Calculated properties

AgMgRhF₆ in #163 was studied in DFT-r2SCAN, where its E_above_hull equals 30 meV/atom, its cohesive energy equals 4.03 eV atom⁻¹ and its calculated density equals 4.65 g/cc.
Within r2SCAN+rVV10, K₄MgCl₆ in #167 is found to have an E_above_hull of 0.0 meV/atom, a cohesive energy of 3.51 eV atom⁻¹ and a calculated density of 2.19 g/cc.
Within r2SCAN+rVV10, BaMg2Bi2 in Fddd is found to have an E_above_hull of 87 meV/atom, a cohesive energy of 2.90 eV atom⁻¹, a calculated density of 5.79 g/cc and a ΔEf with SOC of -0.682 eV atom⁻¹. Measurements on BaMg2Bi2 (Al2CaSi2 type, P-3m1) find a density of 5.95 g/cm³ (X-ray density).
Ge₂SiSe₆ in #15 was studied in r2SCAN+rVV10, where its E_above_hull equals 51 meV/atom, its cohesive energy equals 3.56 eV atom⁻¹ and its calculated density equals 4.48 g/cc.
Na₅SbS₄Cl₂ in #38 was studied in r2SCAN+rVV10, where its E_above_hull equals 33 meV/atom, its cohesive energy equals 3.26 eV atom⁻¹, its calculated density equals 2.40 g/cc and its ΔEf with SOC equals -1.310 eV atom⁻¹.
CsRbPdBr₄ in #47 was studied in r2SCAN+rVV10, where its E_above_hull equals 16 meV/atom, its cohesive energy equals 3.06 eV atom⁻¹ and its calculated density equals 3.98 g/cc.
Within r2SCAN+U, Rb₂UBr₄F₂ in #12 is found to have an E_above_hull of 28 meV/atom and a calculated density of 4.51 g/cc.
α-nickel pyrophosphate was studied in r2SCAN+U, where its E_above_hull equals 0.0 meV/atom and its calculated density equals 4.09 g/cc. In the lab, Ni2P2O7 (β, C2/m) shows a density of 4.1698 g/cm³ (single crystal, 853 K, X-ray density, high-temperature Weissenberg X-ray).
AgCuGa₂Se₄ in #82 was studied in DFT-r2SCAN, where its E_above_hull equals 11 meV/atom, its cohesive energy equals 3.37 eV atom⁻¹ and its calculated density equals 5.58 g/cc.
ScHSe in #187 was studied in DFT-r2SCAN, where its E_above_hull equals 0.0 meV/atom, its cohesive energy equals 4.38 eV atom⁻¹ and its calculated density equals 4.98 g/cc.
Sr4IrO6 in R-3c was studied in DFT-r2SCAN, where its E_above_hull equals 0.0 meV/atom, its cohesive energy equals 5.35 eV atom⁻¹, its calculated density equals 6.51 g/cc and its ΔEf with SOC equals -2.514 eV atom⁻¹.
K₃LiCr₂O₈ in #164 was studied in DFT-r2SCAN, where its E_above_hull equals 7 meV/atom, its cohesive energy equals 4.56 eV atom⁻¹ and its calculated density equals 2.88 g/cc.
Within DFT-r2SCAN, Na₃TmSi₂O₇ in #173 (remark: 4f levels left out) is found to have an E_above_hull of 9 meV/atom and a calculated density of 3.91 g/cc.
Within r2SCAN+rVV10, CsK₂OCl in #123 is found to have an E_above_hull of 90 meV/atom, a cohesive energy of 2.93 eV atom⁻¹ and a calculated density of 2.90 g/cc.
RbKAgH3 in P21/m was studied in DFT-r2SCAN, where its E_above_hull equals 48 meV/atom, its cohesive energy equals 2.05 eV atom⁻¹ and its calculated density equals 2.80 g/cc.
Within r2SCAN+rVV10, Na₆SnCl₈ in #225 is found to have an E_above_hull of 28 meV/atom, a cohesive energy of 3.32 eV atom⁻¹, a calculated density of 2.54 g/cc and a ΔEf with SOC of -1.933 eV atom⁻¹.
Within DFT-r2SCAN, RaPbSn in P3m1 is found to have an E_above_hull of 7 meV/atom, a cohesive energy of 3.10 eV atom⁻¹, a calculated density of 7.76 g/cc and a ΔEf with SOC of -0.593 eV atom⁻¹.
Within DFT-r2SCAN, Ag2PdF8 in P21/c is found to have an E_above_hull of 32 meV/atom, a cohesive energy of 2.89 eV atom⁻¹ and a calculated density of 5.62 g/cc.
Within r2SCAN+rVV10, Ba₂YAlTe₅ in #36 is found to have an E_above_hull of 0.0 meV/atom, a cohesive energy of 4.39 eV atom⁻¹, a calculated density of 5.35 g/cc and a ΔEf with SOC of -1.593 eV atom⁻¹.
Ra4CaCl10 in I4/m was studied in r2SCAN+rVV10, where its E_above_hull equals 44 meV/atom, its cohesive energy equals 4.36 eV atom⁻¹, its calculated density equals 4.40 g/cc and its ΔEf with SOC equals -2.891 eV atom⁻¹.
Within r2SCAN+rVV10, Ag₂Ga₁₂Te₁₉ in #1 is found to have an E_above_hull of 62 meV/atom, a cohesive energy of 3.04 eV atom⁻¹, a calculated density of 5.33 g/cc and a ΔEf with SOC of -0.294 eV atom⁻¹.
RbSrCrO₄ in #11 was studied in r2SCAN+U, where its E_above_hull equals 56 meV/atom and its calculated density equals 3.77 g/cc.
Within r2SCAN+rVV10, Tl2Pa2Se5 in Cmce is found to have an E_above_hull of 7 meV/atom, a cohesive energy of 4.81 eV atom⁻¹, a calculated density of 8.38 g/cc and a ΔEf with SOC of -1.230 eV atom⁻¹.
Within r2SCAN+rVV10, (NO2)PF6 in Cmmm is found to have an E_above_hull of 8 meV/atom, a cohesive energy of 3.93 eV atom⁻¹ and a calculated density of 2.81 g/cc.